Q: What does r2SCAN give for SrAgSn2 (Cmcm)?
A: The perceptual lightness L* is 77, the a* value is -1, the CIELAB b* is -1 and the C*ab is 2.

Task: estimate the r2SCAN result for ScMgAl (P63/mmc).
Answer: perceptual lightness L* 74, a* value -1, CIELAB b* 5 and C*ab 5